DFT results

When Fr2PtH2 (space group #139) is calculated with HSE06, the volume is 28.4 Å3/atom.